Simulation summary

hexagonal GaN (space group P-6m2) by GFN1-xTB (tight binding) → cell volume V (Z = 1) 23.37 Å³, volume per atom 11.68 Å³
orthorhombic RuPdGeSi (space group Pmn2_1) by SevenNet-0 (machine-learned potential) → unit cell volume (Z = 2) 120.3 Å³
TiTa2Mo (space group Pm-3m) by DFT-r2SCAN → unit cell volume 273.9 Å³, number of atoms in the cell 16
tetragonal Ag2AlBO4 (space group I-4) by r2SCAN+rVV10 → conventional cell volume 172.0 Å³, number of atoms in the cell 16, volume per atom 10.75 Å³
triclinic Ag2Zn2AlGaTe6 (space group P1) by DFT-PBEsol → unit cell volume 350.9 Å³, number of atoms in the cell 12, volume per atom 29.24 Å³
Sb2SO6 (space group Ccce) by DFT-PBEsol → volume of the unit cell 447.1 Å³, number of atoms in the cell 36
tetragonal EuRhBC (space group P4_1) by PBE+U → unit cell volume 252.8 Å³, number of formula units Z 4
monoclinic ZnCrMnO4 (space group C2/c) by PBE+U → volume of the unit cell (28 atoms) 308.8 Å³, volume per atom 11.03 Å³
CsAgPbF6 (space group P312) by DFT-r2SCAN → volume of the conventional unit cell (9 atoms) 203.1 Å³
quadruple perovskite CaCu3Mn4O12 (space group Im-3) by r2SCAN+U → cell volume (Z = 2) 373.2 Å³
tetragonal MgCdZn2Se4 (space group I-42m) by r2SCAN+rVV10 → unit-cell volume 395.4 Å³, number of atoms in the cell 16
Cu2CdSiS4 (space group Pc) by DFT-r2SCAN → cell volume (Z = 2) 306.7 Å³, volume per atom 19.17 Å³
monoclinic Ge5Te4Br2 (space group Cm) by optB86b-vdW → cell volume (Z = 2) 634.7 Å³, volume per atom 28.85 Å³
Na6CdCl8 (space group Fm-3m) by DFT-r2SCAN → unit cell volume 1410 Å³, number of formula units Z 4
orthorhombic SiSe2 (space group Ibam) by DFT (LDA) → unit cell volume (12 atoms) 316.0 Å³, volume per atom 26.33 Å³
Ca3NbCAs2 (space group P-6m2) by DFT-r2SCAN → unit-cell volume (Z = 1) 160.9 Å³